Simulation summary

Formula  Symmetry  Method  Result
RuWTi2  Fm-3m  MS-B86bl  unit-cell volume (Z = 4) 241.7 Å³
BiSnAuPd  P3m1  r2SCAN  volume of the unit cell 91.44 Å³; number of atoms in the cell 4
Zn8TiGe3Si4P16  I-4  r2SCANh  volume of the unit cell (Z = 2) 1249 Å³; volume per atom 19.51 Å³
NiBaAsH  P4/nmm  r2SCAN  cell volume V (8 atoms) 158.1 Å³; volume per atom 19.76 Å³
CaAg2PbCl8  P2/m  r2SCAN+rVV10  volume of the unit cell (12 atoms) 312.0 Å³
TiCsI2Cl  P4/mmm  PBEsol  unit cell volume 165.0 Å³; number of atoms in the cell 5
AgPd2Na  I4/mmm  r2SCAN  volume of the unit cell (Z = 4) 262.4 Å³
AgAlSiSe4  I-4  HSE06  volume of the unit cell 349.2 Å³; number of atoms in the cell 14
PdCuRbF5  Pnma  r2SCAN+U  unit-cell volume 482.6 Å³; number of formula units Z 4
Cu2SiSe3  Cc  PET-OMat-S (machine-learned potential)  conventional cell volume (Z = 4) 510.8 Å³
Nb2TaP3  Cm  PBEsol  unit cell volume (Z = 4) 372.4 Å³; volume per atom 15.52 Å³
BiSb3Te6  R3m  r2SCAN+D4  cell volume (hexagonal axes) 1012 Å³; number of atoms in the cell 30; volume per atom 33.72 Å³
Zr3Ba4O10  I4/mmm  r2SCAN  unit cell volume (34 atoms) 535.2 Å³; volume per atom 15.74 Å³
Ag2Au4Ca  I4/mmm  PBEsol  volume of the conventional unit cell 265.3 Å³; number of atoms in the cell 14
BaIrGeO6  P312  SevenNet-l3i5 (machine-learned potential)  unit cell volume (9 atoms) 134.7 Å³; volume per atom 14.97 Å³
ottemannite Sn2S3  Pnma  BEEF-vdW  unit cell volume 522.0 Å³; number of atoms in the cell 20
Y3Sc2  C2/c  r2SCAN  volume of the conventional unit cell (20 atoms) 595.5 Å³; volume per atom 29.78 Å³
Ta2KSe4  Imm2  r2SCAN  cell volume 357.7 Å³; number of formula units Z 2
CuRuHfSc  F-43m  HISS+SOC  unit cell volume 267.6 Å³; number of formula units Z 4
IrTi5  P4/mmm  AM05  unit cell volume 95.12 Å³; number of atoms in the cell 6
SiS3  P21/c  r2SCAN+rVV10  volume of the conventional unit cell 380.8 Å³; number of atoms in the cell 16
GaZn2Zr  P4/mmm  PBEsol  unit-cell volume (Z = 1) 64.24 Å³
S2MoO9  P4/mmm  PET-MAD-S 1.6 (machine-learned potential)  cell volume V (Z = 1) 133.0 Å³
half-Heusler SnNiZr  F-43m  PBE  volume of the unit cell (12 atoms) 232.8 Å³
CuCd4O5  C2/m  r2SCAN+U  volume of the unit cell 287.0 Å³; number of atoms in the cell 20
Nb2Te  P4/nmm  r2SCAN+D4  unit-cell volume (6 atoms) 130.8 Å³
chalcopyrite MgSiP2  -  PBE  unit cell volume 338.5 Å³; number of atoms in the cell 16; volume per atom 21.16 Å³
InAgCs2Cl6 double perovskite  Fm-3m  r2SCAN+rVV10  unit-cell volume (Z = 4) 1132 Å³
CuZnPd2Ir4B4  P1  PET-MAD-S 1.6 (machine-learned potential)  unit cell volume (12 atoms) 146.0 Å³
Al2Si2SO5  Cm  HSE06  unit cell volume (Z = 2) 234.7 Å³
ordered InAs0.5P0.5  P4/mmm  GFN1-xTB (tight binding)  conventional cell volume (4 atoms) 78.59 Å³
zinc-blende InP  F-43m  PBE+D3(BJ)  unit cell volume (8 atoms) 205.9 Å³